DFT results

Calculations on TaNiP (space group Pnma) with r2SCAN yield a mean Bader charge (Ta) of 1.29 e, a mean Bader charge (Ni) of -0.13 e and a mean Bader charge (P) of -1.16 e.
Calculations on Yb2ScNbO6 (space group Fm-3m) with r2SCAN yield an energy above hull of 218 meV/atom, a cohesive energy of 6.39 eV/atom, a density of 7.52 g/cm³ and a formation energy with spin-orbit coupling of -3.214 eV/atom.